DFT results

The 121Sb Mössbauer spectrum of Sb7O6F9 (Aem2) was studied in r²SCAN+rVV10, where its mean isomer shift δ with respect to InSb equals -5.68 mm/s.

Antimony-121 Mössbauer spectra of HfTi$_{3}$C$_{2}$Sb$_{2}$ (P3m1, #156) was studied in r2SCAN, where its mean isomer shift δ with respect to InSb equals 0.06 mm/s.

Antimony-121 Mössbauer spectra of Ca$_{5}$Sb$_{4}$ (calcium antimonide) (Cmce, #64) was studied in r²SCAN+rVV10, where its mean isomer shift δ with respect to InSb equals 1.14 mm/s.